Simulation summary

AsLiSr (P6_3/mmc) was studied in DFT-r2SCAN, where its bulk modulus equals 43 GPa.

Within PET-OMat-S (machine-learned potential), CuGaSi (P-43m) is found to have a bulk modulus of 85 GPa.

Within DFT-r2SCAN, LuNiP (P-6m2) is found to have a bulk modulus of 141 GPa.

MgCu2-type Al2Sr (Fd-3m) was studied in PET-OMAD-S (machine-learned potential), where its bulk modulus equals 49 GPa.